Computed values

NbWCr2N2 (100) in P4/nmm, 4.5 Å thick by GGA-PBE (remark: doubtful) -> average nearest-neighbor distance 1.937 Å, film thickness (nucleus to nucleus) 3.179 Å, minimum interatomic distance 1.842 Å